First-principles data

We ran r²SCAN on AgZnIn3 [P21/m, No. 11] and found that its field gradient Vzz (Ag) is -3.96 ×10²¹ V/m², its field gradient's asymmetry (Ag) is 0.36, its field gradient Vzz (Zn) is -3.42 ×10²¹ V/m², its field gradient's asymmetry (Zn) is 0.22, its quadrupole coupling size (Zn) is 10.1 MHz and its highest NQR line (Zn) is 3.00 MHz. When KCuSnTe3 [P21/m, No. 11] is calculated with r²SCAN+rVV10, the field gradient Vzz (K) is -0.78 ×10²¹ V/m², the field gradient's asymmetry (K) is 0.38, the quadrupole coupling size (K) is 1.14 MHz, the highest NQR line (K) is 0.584 MHz, the field gradient Vzz (Cu) is 2.19 ×10²¹ V/m² and the field gradient's asymmetry (Cu) is 0.00. When Cs3Re2OF10 [I4/mmm, No. 139] is calculated with r²SCAN, the field gradient Vzz (Re) is 24.6 ×10²¹ V/m², the field gradient's asymmetry (Re) is 0.20, the quadrupole coupling size (Re) is 1153 MHz, the highest NQR line (Re) is 343 MHz, the field gradient Vzz (O) is -4.26 ×10²¹ V/m² and the field gradient's asymmetry (O) is 0.14. We ran r²SCAN on Ta6MnAl [Pm-3, No. 200] and found that its field gradient Vzz (Ta) is 21.1 ×10²¹ V/m², its field gradient's asymmetry (Ta) is 0.67, its quadrupole coupling size (Ta) is 1618 MHz, its highest NQR line (Ta) is 330 MHz, its field gradient Vzz (Mn) is 0.00 ×10²¹ V/m² and its field gradient Vzz (Al) is 0.00 ×10²¹ V/m². We ran r²SCAN on MgSe2 [R-3m, No. 166] and found that its field gradient Vzz (Mg) is 0.47 ×10²¹ V/m², its field gradient's asymmetry (Mg) is 0.00, its quadrupole coupling size (Mg) is 2.24 MHz, its highest NQR line (Mg) is 0.672 MHz, its field gradient Vzz (Se) is 55.4 ×10²¹ V/m² and its field gradient's asymmetry (Se) is 0.00. We ran r²SCAN+U+rVV10 on Mn2PdO6 [C2/m, No. 12] and found that its field gradient Vzz (Mn) is 2.25 ×10²¹ V/m², its field gradient's asymmetry (Mn) is 0.17, its quadrupole coupling size (Mn) is 17.9 MHz and its highest NQR line (Mn) is 5.35 MHz. When Ag4SbSe5 [I4/m, No. 87] is calculated with r²SCAN, the field gradient Vzz (Ag) is 1.64 ×10²¹ V/m², the field gradient's asymmetry (Ag) is 0.15, the field gradient Vzz (Sb) is 4.94 ×10²¹ V/m², the field gradient's asymmetry (Sb) is 0.00, the quadrupole coupling size (Sb) is 64.8 MHz and the highest NQR line (Sb) is 19.5 MHz. We ran r²SCAN on Fe2Pd8Zn [C2/m, No. 12] and found that its field gradient Vzz (Fe) is -1.62 ×10²¹ V/m², its field gradient's asymmetry (Fe) is 0.61, its field gradient Vzz (Zn) is -1.79 ×10²¹ V/m², its field gradient's asymmetry (Zn) is 0.11, its quadrupole coupling size (Zn) is 5.28 MHz and its highest NQR line (Zn) is 1.58 MHz. When CuFeBr4 [I-4, No. 82] is calculated with r²SCAN+U+rVV10, the field gradient Vzz (Br) is -19.9 ×10²¹ V/m², the field gradient's asymmetry (Br) is 0.95, the quadrupole coupling size (Br) is 148 MHz and the highest NQR line (Br) is 84.5 MHz. We ran r²SCAN on ZrTaNb4 [C2/m, No. 12] and found that its field gradient Vzz (Zr) is 4.11 ×10²¹ V/m², its field gradient's asymmetry (Zr) is 0.34, its quadrupole coupling size (Zr) is 17.5 MHz, its highest NQR line (Zr) is 5.13 MHz, its field gradient Vzz (Ta) is 6.34 ×10²¹ V/m² and its field gradient's asymmetry (Ta) is 0.61. When EuMgH4 [Cmc21, No. 36] is calculated with r²SCAN, the field gradient Vzz (Eu) is 12.5 ×10²¹ V/m², the field gradient's asymmetry (Eu) is 0.32, the quadrupole coupling size (Eu) is 274 MHz, the highest NQR line (Eu) is 80.6 MHz, the field gradient Vzz (Mg) is -0.91 ×10²¹ V/m² and the field gradient's asymmetry (Mg) is 0.69. When Ca4Al6PoO12 [I-43m, No. 217] is calculated with r²SCAN, the field gradient Vzz (Ca) is 2.69 ×10²¹ V/m², the field gradient's asymmetry (Ca) is 0.00, the quadrupole coupling size (Ca) is 2.65 MHz, the highest NQR line (Ca) is 0.568 MHz, the field gradient Vzz (Al) is 1.14 ×10²¹ V/m² and the field gradient's asymmetry (Al) is 0.00. When Ca4CdO5 [C2/m, No. 12] is calculated with r²SCAN, the field gradient Vzz (Cd) is -0.152 ×10²¹ V/m² and the field gradient's asymmetry (Cd) is 0.14. When Na2Mg2(SO4)3 [C2/c, No. 15] is calculated with r²SCAN, the field gradient Vzz (Mg) is 0.41 ×10²¹ V/m², the field gradient's asymmetry (Mg) is 0.20, the quadrupole coupling size (Mg) is 1.95 MHz and the highest NQR line (Mg) is 0.581 MHz. We ran r²SCAN+rVV10 on RbTlPaBr6 [P-31c, No. 163] and found that its field gradient Vzz (Br) is 9.02 ×10²¹ V/m², its field gradient's asymmetry (Br) is 0.53, its quadrupole coupling size (Br) is 67.3 MHz and its highest NQR line (Br) is 35.2 MHz. When AuAlTe [C2/m, No. 12] is calculated with r²SCAN+rVV10, the field gradient Vzz (Al) is 2.00 ×10²¹ V/m², the field gradient's asymmetry (Al) is 0.20, the quadrupole coupling size (Al) is 7.09 MHz, the highest NQR line (Al) is 2.11 MHz, the field gradient Vzz (Te) is 14.9 ×10²¹ V/m² and the field gradient's asymmetry (Te) is 0.66. We ran r²SCAN+U on MgCr2O6 [C2/m] and found that its field gradient Vzz (Mg) is 1.31 ×10²¹ V/m², its field gradient's asymmetry (Mg) is 0.41, its quadrupole coupling size (Mg) is 6.32 MHz, its highest NQR line (Mg) is 1.84 MHz, its field gradient Vzz (Cr) is 7.85 ×10²¹ V/m² and its field gradient's asymmetry (Cr) is 0.64. When Pb2In3SbS8 [R3m, No. 160] is calculated with r²SCAN+rVV10, the field gradient Vzz (In) is -10.1 ×10²¹ V/m², the field gradient's asymmetry (In) is 0.11, the quadrupole coupling size (In) is 189 MHz, the highest NQR line (In) is 31.5 MHz, the field gradient Vzz (Sb) is -21.0 ×10²¹ V/m² and the field gradient's asymmetry (Sb) is 0.00. We ran r²SCAN on LiTlHgF6 [P-31c, No. 163] and found that its field gradient Vzz (F) is 9.97 ×10²¹ V/m² and its field gradient's asymmetry (F) is 0.73. We ran r²SCAN+U on LiAlVF6 [P-31c, No. 163] and found that its field gradient Vzz (Li) is 0.031 ×10²¹ V/m², its field gradient's asymmetry (Li) is 0.00, its quadrupole coupling size (Li) is 0.030 MHz, its highest NQR line (Li) is 0.015 MHz, its field gradient Vzz (Al) is 0.40 ×10²¹ V/m² and its field gradient's asymmetry (Al) is 0.00. When SrCa2YPd [P4/mmm, No. 123] is calculated with r²SCAN, the field gradient Vzz (Sr) is 1.70 ×10²¹ V/m², the field gradient's asymmetry (Sr) is 0.00, the quadrupole coupling size (Sr) is 12.5 MHz, the highest NQR line (Sr) is 2.08 MHz, the field gradient Vzz (Ca) is -4.79 ×10²¹ V/m² and the field gradient's asymmetry (Ca) is 0.09. When C20H18F8I2N4O2 [P-1, No. 2] is calculated with r²SCAN+rVV10, the field gradient Vzz (O) is -14.3 ×10²¹ V/m², the field gradient's asymmetry (O) is 0.45, the quadrupole coupling size (O) is 8.88 MHz, the highest NQR line (O) is 2.57 MHz, the field gradient Vzz (I) is 126 ×10²¹ V/m² and the field gradient's asymmetry (I) is 0.03. When Ca2ZnAl7 [P-4m2, No. 115] is calculated with r²SCAN, the field gradient Vzz (Ca) is 0.96 ×10²¹ V/m², the field gradient's asymmetry (Ca) is 0.13, the quadrupole coupling size (Ca) is 0.947 MHz, the highest NQR line (Ca) is 0.203 MHz, the field gradient Vzz (Zn) is -2.74 ×10²¹ V/m² and the field gradient's asymmetry (Zn) is 0.00. When C19H13BF2N2O2 [Cc, No. 9] is calculated with r²SCAN+rVV10, the field gradient Vzz (B) is -0.29 ×10²¹ V/m², the field gradient's asymmetry (B) is 0.71, the quadrupole coupling size (B) is 0.282 MHz and the highest NQR line (B) is 0.152 MHz.